- Tm2Zn17 (R-3m): r²SCAN density 8.30 g/cm³, energy above competing phases -26 meV/atom, states at Fermi level 0.21 per eV per atom